| Crystal | Space group | Case | Theory | Remark | Formation energy [eV per atom] |
|---|---|---|---|---|---|
| CaY3Ru | C2/m | - | r2SCAN | - | -0.16 |
| Hf₅C₄N | No. 12 | - | PET-MAD-S 1.6 (machine-learned potential) | - | -1.34 |
| CsHAs2MoO9 | P21/c | - | WC | doubtful: it includes the strain energy of another functional's geometry | -1.48 |
| alpha-BaZn2As2 | Pnma | - | r2SCAN | - | -0.84 |
| Ba₂GeO₃(TeO₃) | No. 19 | - | HSE06 | - | -2.15 |
| CrPd5P | P4/mmm | - | OFR2 | doubtful: it includes the strain energy of another functional's geometry | -0.32 |
| GaAlTe₃ | No. 36 | - | r2SCAN+D3(BJ) | - | -0.42 |
| Ra2AgO3 | Immm | - | r2SCAN | - | -1.90 |
| Ga₂PbBr₆ | No. 146 | - | SevenNet-0+D3(BJ) (machine-learned potential) | - | -1.05 |
| IrRhZnIn | No. 215 | - | MACE-MPA-0 (machine-learned potential) | - | -0.26 |
| KNaTiS3 | Cmcm | - | r2SCAN+rVV10 | - | -1.52 |
| CdSnAs1.25P0.75 | I-42d | random alloy | r2SCAN+rVV10 | - | -0.17 |